DFT results

Q: What does r2SCAN give for Y(OH)Se in P21/m?
A: The elastic constant (C44) is 28.1 GPa, the elastic constant (C55) is 31.0 GPa, the elastic constant (C66) is 24.0 GPa, the elastic constant (C15) is 2.8 GPa, the elastic constant (C25) is 5.5 GPa and the elastic constant (C35) is -1.4 GPa.

Q: What does r2SCAN give for MgTi2Rh3 in P4/mmm?
A: The elastic constant (C11) is 236 GPa, the elastic constant (C12) is 151 GPa, the elastic constant (C13) is 108 GPa, the elastic constant (C33) is 238 GPa, the elastic constant (C44) is 69.3 GPa and the elastic constant (C66) is 82.9 GPa.

Task: estimate the r2SCAN result for MgNi2As2 in C2/m.
Answer: elastic constant (C11) 163 GPa, elastic constant (C12) 83.0 GPa, elastic constant (C13) 88.9 GPa, elastic constant (C22) 186 GPa, elastic constant (C23) 61.7 GPa and elastic constant (C33) 163 GPa

Q: What does r2SCAN give for LaMoON2 in P21/c?
A: The elastic constant (C44) is 115 GPa, the elastic constant (C55) is 86.9 GPa, the elastic constant (C66) is 112 GPa, the elastic constant (C15) is -5.1 GPa, the elastic constant (C25) is -4.2 GPa and the elastic constant (C35) is -7.5 GPa.